Computed values

At the HSE06 level, Ta2Se3 (P21/m) (-3% biaxial strain in the (001) plane) shows a density of states within about 0.2 eV of the Fermi level of 0.312 states/eV per atom, an energy relative to the unstrained cell of 17.98 meV/atom and a mean in-plane stress, positive in tension of -4.980 GPa.

At the HSE06 level, the F_O–W_In center in InGaZnO4 (P2/m) (an ordered alloy) (remark: F_O–W_In(+4) may not be converged; W_In(+3) may not be converged) shows a binding energy (positive if they attract) (Fermi level at the valence band's top) of -0.92 eV and a binding energy (positive if they attract) (Fermi level at mid-gap) of -0.92 eV.

According to r²SCAN, K_i in Si3N4 glass (mean over sites, Fermi level at the valence band's top, against bcc K) (remark: the same calculation in HSE06 failed its lab check in oxides; a learned potential made the glass) has a formation energy (charge +1) of -1.45 eV and a formation energy (charge 0) of 0.53 eV.

At the r²SCAN level, HfRhPt4 (C2/m) shows a nearest neighbours (Pt–Pt) of 2.78 Å and a nearest neighbours (Hf–Rh) of 2.79 Å.

According to r²SCAN, YCuGa5 (P4/mmm) has an interband ε2 (0.5 eV) of 84, an interband ε2 (0.75 eV) of 66, an interband ε2 (1 eV) of 49, an interband ε2 (1.25 eV) of 28, an interband ε2 (1.5 eV) of 27 and an interband ε2 (2 eV) of 29.

According to HSE06, Rb5SmO4 (Pmmn) (remark: 4f levels left out) has a theoretical band gap of 3.02 eV.

According to r²SCAN with HSE06 band edges, La vacancy in beta-La2WO6 (P212121) (site 4a at 0.24 0.05 0.17, in the growth that favours it most) (remark: further charges may be stable) has a formation energy with Fermi level in mid gap of 1.51 eV.

At the r²SCAN level, BaMg3Zn2 (P6/mmm) shows an interband ε2 (0.5 eV) of 148, an interband ε2 (0.75 eV) of 59, an interband ε2 (1 eV) of 45, an interband ε2 (1.25 eV) of 40, an interband ε2 (1.5 eV) of 26 and an interband ε2 (2 eV) of 12.